| Compound | Space group | Method | Remark | E_hull [meV/atom] | Density ρ [g/cm3] |
|---|---|---|---|---|---|
| RbSm(CO3)2 | C2/c, monoclinic | DFT (r2SCAN) | 4f levels left out | 0.0 | 4.19 |